crystal & symmetry & case & theory & remark & result \\
\hline
SrGe$_{2}$Te$_{3}$ & P$\bar{3}$m1 & - & DFT (PBEsol) & - & harmonic average of the effective mass of holes over crystal directions 0.238 m₀; Hill shear modulus 32.29 GPa; E$_{VRH}$ 79.14 GPa; elastic tensor component C$_{11}$ 86.48 GPa; elastic tensor component C$_{12}$ 17.56 GPa \\
La$_{2}$NbAsO$_{8}$ & I$\bar{4}$m2 & - & r2SCAN+rVV10 & doubtful & harmonic average of the effective mass of holes over crystal directions 1.867 m₀ \\
Ca$_{2}$MoO$_{5}$ & I4mm & - & HSE06 hybrid DFT & doubtful & harmonic average of the effective mass of holes over crystal directions 2.457 m₀ \\
C$_{10}$Br$_{8}$N$_{2}$ & P2$_{1}$/c & - & optPBE-vdW & doubtful & harmonic average of the effective mass of holes over crystal directions 4.139 m₀ \\
FrKF$_{2}$ & R$\bar{3}$m & - & TASK & doubtful & harmonic average of the effective mass of holes over crystal directions 4.106 m₀ \\
YBi3O4Se2 & Amm2 & - & r2SCAN+rVV10 & - & harmonic average of the effective mass of holes over crystal directions 0.548 m₀; enthalpy of mixing ΔH$_{mix}$ from the I4/mmm end members Bi$_{2}$O$_{2}$Se and Y$_{2}$O$_{2}$Se 1.581 meV atom⁻¹ \\
Hg$_{3}$Bi$_{2}$S$_{2}$Cl$_{8}$ & C2/m & (100) biaxial strain, ε$_{∥}$ = +1.6%, ε$_{⊥}$ = 0 & DFT-LDA & doubtful & harmonic average of the effective mass of holes over crystal directions 3.266 m₀ \\
CsRb3Pt2H4 & Amm2 & - & r2SCAN+SOC & doubtful & harmonic average of the effective mass of holes over crystal directions 2.615 m₀ \\
NaBTiO$_{4}$ & I$\bar{4}$ & - & DFT (PBEsol) & doubtful & harmonic average of the effective mass of holes over crystal directions 3.353 m₀ \\
NaLaSn$_{2}$O$_{6}$ & R3 & - & DFT (PBEsol) & - & harmonic average of the effective mass of holes over crystal directions 1.688 m₀ \\
Cs2TeO2F4 & C2/m & - & r2SCAN meta-GGA & doubtful & harmonic average of the effective mass of holes over crystal directions 3.705 m₀ \\
K$_{2}$NaAg$_{3}$C$_{6}$ & C2/m & - & r2SCAN meta-GGA & - & harmonic average of the effective mass of holes over crystal directions 1.245 m₀ \\
NaLiGa2Te4 & I-4 & - & r2SCAN+D3(BJ) & - & harmonic average of the effective mass of holes over crystal directions 0.434 m₀ \\
LaSn$_{2}$TaO$_{6}$ & R$\bar{3}$ & - & r2SCAN meta-GGA & - & harmonic average of the effective mass of holes over crystal directions 0.702 m₀ \\
C6H2B2Cl2Se4 & P-1 & -3% biaxial strain in the (001) plane, other dimensions held & BEEF-vdW & doubtful & harmonic average of the effective mass of holes over crystal directions 2.296 m₀ \\
montroydite (mercuric oxide) & Pnma & biaxially strained by -1.6% in the (010) plane & rev-vdW-DF2 & doubtful & harmonic average of the effective mass of holes over crystal directions 1.208 m₀ \\